Computed values

When Sc4PdGa12 (Im-3m, #229) is calculated with r²SCAN, the conventional cell volume (Z = 2) is 578.0 Å³. We ran PET-OMat-S (machine-learned potential) on Nb2Mn2FeAl (Cmcm, #63) and found that its conventional cell volume (24 atoms) is 331.4 Å³. When SnTeS4 (P2/c) is calculated with r²SCAN+rVV10, the conventional cell volume is 288.1 Å³ and the number of atoms in the cell is 12. When MnBe2Al2 (P-1, #2) is calculated with r²SCAN, the conventional cell volume (5 atoms) is 64.75 Å³. We ran GGA-PBE on La2Au2Bi (P4/mbm) and found that its conventional cell volume is 279.6 Å³ and its number of atoms in the cell is 10. When AlH2Br (C2/m, #12) is calculated with r²SCAN+D3(BJ), the conventional cell volume (16 atoms) is 327.0 Å³. We ran r²SCAN+rVV10 on SrAlH4I (P4/n, #85) and found that its conventional cell volume is 284.3 Å³ and its number of formula units Z is 2. We ran r²SCAN+D3(BJ)-ATM on ScBiSe2Cl2 (Cm, #8) and found that its conventional cell volume (Z = 4) is 672.7 Å³ and its volume per atom is 28.03 Å³. We ran WC on Au3In2Ag (C2/m, #12) and found that its conventional cell volume is 227.3 Å³ and its number of formula units Z is 2. We ran PET-MAD-S 1.6 (machine-learned potential) on GaBSi4Sb2 (I-4, #82) and found that its conventional cell volume (Z = 2) is 339.4 Å³. We ran r²SCAN on TiV2Mn3 (P4/mmm, #123) (remark: doubtful) and found that its conventional cell volume (6 atoms) is 80.71 Å³ and its volume per atom is 13.45 Å³. When Tl2SnO3 (Pnma, #62) is calculated with r²SCAN, the conventional cell volume (Z = 4) is 420.0 Å³ and the volume per atom is 17.50 Å³. We ran LDA on Pb2TeBr2 (R-3m, #166) and found that its conventional cell volume (hexagonal axes) is 490.6 Å³ and its number of atoms in the cell is 15. We ran LDA on stannite Cu2CdSnTe4 and found that its conventional cell volume (Z = 2) is 458.6 Å³ and its volume per atom is 28.66 Å³. We ran LDA on MoReS4 (Cm) and found that its conventional cell volume is 199.7 Å³, its number of atoms in the cell is 12 and its volume per atom is 16.64 Å³. We ran r²SCAN on BaSr2Hf3O9 (P-3m1, #164) and found that its conventional cell volume is 210.6 Å³ and its number of atoms in the cell is 15. We ran r²SCAN+rVV10 on ZrSeS (P-3m1, #164) and found that its conventional cell volume (6 atoms) is 145.3 Å³ and its volume per atom is 24.21 Å³. We ran r²SCAN on SnSiS2Se2 (C2) and found that its conventional cell volume is 330.7 Å³ and its number of formula units Z is 2. When SrCuO2 (Cmcm, #63) is calculated with r²SCAN, the conventional cell volume (Z = 4) is 228.0 Å³. We ran AM05 on Sr2CuInO3S (P4/nmm, #129) and found that its conventional cell volume is 257.2 Å³, its number of formula units Z is 2 and its volume per atom is 16.08 Å³. We ran PET-OMAD-S (machine-learned potential) on K4LiCuAsSb (Cm, #8) and found that its conventional cell volume (16 atoms) is 487.4 Å³. We ran r²SCAN+SOC on Ba2ZrTiO6 (P4/mmm, #123) and found that its conventional cell volume is 137.8 Å³ and its number of formula units Z is 1. We ran r²SCANh on cubic ZnS and found that its conventional cell volume is 156.6 Å³ and its number of formula units Z is 4. When CdP (Pbca, #61) is calculated with r²SCAN+rVV10, the conventional cell volume (Z = 8) is 339.7 Å³.